First-principles data

r2SCAN gives Sc2CuAg in P4/mmm a cell volume (4 atoms) of 73.66 Å³.

PBEsol predicts that BaCaCuO3 in C2/m has a cell volume (24 atoms) of 342.5 Å³.

PET-OMat-S (machine-learned potential) gives Cd3Mg2Se3TeS in Cm a cell volume of 580.4 Å³ and a number of atoms in the cell of 20.

r2SCAN gives NiCoS4 in P21/c a cell volume (Z = 2) of 176.4 Å³.

SevenNet-l3i5 (machine-learned potential) gives zinc-blende InP in F-43m a cell volume (8 atoms) of 211.2 Å³.

r2SCAN gives Ga7Sb5Te3 in R3m a cell volume (hexagonal axes) of 1344 Å³ and a number of formula units Z of 3.

HSE06 predicts that Zr4GaGeC2 in P-6m2 has a cell volume of 133.1 Å³, a number of formula units Z of 1 and a volume per atom of 16.64 Å³.

r2SCAN predicts that V14PdIr in Pm-3m has a cell volume of 212.6 Å³ and a number of formula units Z of 1.

PBEsol gives MnAu2 in I4/mmm (remark: doubtful: it relaxed to a cell whose proportions differ from the given one's by over 8%) a cell volume (Z = 2) of 96.01 Å³ and a volume per atom of 16.00 Å³.

r2SCAN gives CaNiSn3 in Cmmm a cell volume (Z = 4) of 479.0 Å³.

AM05 predicts that Na3N in P6/mmm has a cell volume of 82.20 Å³, a number of atoms in the cell of 4 and a volume per atom of 20.55 Å³.

PBE+D3(BJ) predicts that ScInCS in P3m1 has a cell volume of 81.80 Å³ and a number of atoms in the cell of 4.